Calculated properties

Crystal, Symmetry, System, Method, Remark, Result
Ge3AsP2, C2/m, -, r2SCAN+rVV10, -, rms displacement u_rms of P along [100] at T = 298 K 0.115 Å; rms vibrational amplitude of P in the b direction at 298 K 0.093 Å; √⟨u_c²⟩ of P at 298 K 0.099 Å
La₂NiSn₃, Pmm2, -, r2SCAN meta-GGA, -, 450 nm reflectance 47 %; 550 nm reflectance 45 %; 633 nm reflectance 49 %; 650 nm reflectance 50 %
Al₂PSb, R3m, 1 GPa, r2SCAN meta-GGA, without LO-TO splitting, highest-frequency Γ mode without LO–TO splitting 443 cm^-1
La2Mo2O7, I41/a, -, r2SCAN+U, -, elastic shear modulus 80.5 GPa; Young's modulus of elasticity 211 GPa; Poisson ratio (ν) 0.31; theoretical density 6.44 g/cm^3; bulk modulus under hydrostatic loading 183 GPa; elastic anisotropy (universal index) 0.02
B₄TiV₂, Immm, -, r2SCAN meta-GGA, -, V/N 8.8 Å³ per atom
monoclinic MnS₄Sb₂, -, "(102̄) facet, top layer Sb, then S, S, S and S, from the bulk band edges", HSE06 hybrid DFT, -, surface EA 3.18 eV
NOPTh₂, P3m1, -, r2SCAN meta-GGA, -, average net Bader charge per Th atom 2.41 e; average net Bader charge per P atom -1.68 e; average net Bader charge per O atom -1.39 e; average net Bader charge per N atom -1.76 e
BaMgS₂, Pnma, -, DFT (PBEsol), -, V/N 25.3 Å³ per atom
CaIn₂Se₃, P3̄m1, -, r2SCAN+rVV10, -, E_f -1.09 eV/atom
CoMn₂Si₃, Cmmm, +1.5% uniaxial strain parallel to [100], r2SCAN meta-GGA, doubtful, strain energy Es 2.402 meV/atom
InO₆PtSr₂, P2₁/c, -, r2SCAN meta-GGA, -, platinum 5d occupation number per atom 7.3; band center ε_5d − EF of occupied Pt states -4.28 eV; indium 5s occupation number per atom 0.5; band center ε_5s − EF of occupied In states -6.09 eV; indium 5p occupation number per atom 0.7; band center ε_5p − EF of occupied In states -4.02 eV
LaCrO4, P21/c, "neutral O vacancy, site 4e at 0.34 0.61 0.01, O-rich", r2SCAN+U, -, ΔM_tot 2 Bohr magnetons
LaRhScSi₂, I4̄m2, -, r2SCAN meta-GGA, -, resistivity–mean free path product along the worst axis 23.0 ×10⁻¹⁶ Ω m²
CrNbO₆Sr₂, C2/m, -, r2SCAN+U, -, energy above the convex hull 0.0 meV/atom; theoretical density 5.63 g/cm^3
Rb3Sr(PO4)2, C2/m, -, r2SCAN shifted to the HSE06 gap, -, static refractive index n(0) 2.05; ε∞ 4.21; Δn (long-wavelength limit) 1.084; birefringence Δn at 589 nm 1.627; lowest photon energy with direct absorption coefficient α_dir ≥ 1 μm⁻¹ 1.17 eV
Ba₂Cu₃LaO₆, P4/mmm, -, r2SCAN meta-GGA, -, "B/G ratio 2.27; longitudinal wave velocity 5.03 km s⁻¹; shear-wave speed cs 2.65 km s⁻¹; average sound velocity 2.96 km s⁻¹; characteristic Debye temperature Θ 356 K; κL,min 0.94 W m⁻¹ K⁻¹"